compound & space group & functional & result \\
\hline
Bi$_2$Zr$_2$O$_7$ & Fd$\bar{3}$m & r2SCAN & unit cell volume 1233 Å³; number of atoms in the cell 88; volume per atom 14.01 Å³ \\
Hf$_2$P$_3$Se & P4mm & r2SCAN & unit-cell volume 103.5 Å³; number of atoms in the cell 6 \\
Y2Pt8As & Amm2 & r2SCAN & cell volume 405.2 Å³; number of atoms in the cell 22 \\
CuGa$_2$AsTe$_2$ & I$\bar{4}$m2 & r²SCAN+rVV10 & unit cell volume 304.9 Å³; number of atoms in the cell 12 \\
CsAg2Cl3 & Immm & PBEsol & conventional cell volume 324.6 Å³; number of atoms in the cell 12 \\
Fe$_2$NbSe$_3$ & P2$_1$/m & r²SCAN+rVV10 & volume of the unit cell 245.6 Å³; number of atoms in the cell 12 \\
ZrZn$_3$ & Pm$\bar{3}$m & r2SCAN & volume of the unit cell 65.63 Å³; number of formula units Z 1; volume per atom 16.41 Å³ \\
LiO & P$\bar{6}$2m & PBEsol & unit cell volume 96.64 Å³; number of atoms in the cell 12 \\